DFT results

1. La2MoN2O2 in P-6m2, #187: MACE-MPA-0 (machine-learned potential) unit cell volume 113.9 Å³, number of formula units Z 1
2. Sn5Ge3O8 in Cm, #8: rVV10 unit cell volume 568.9 Å³, number of formula units Z 2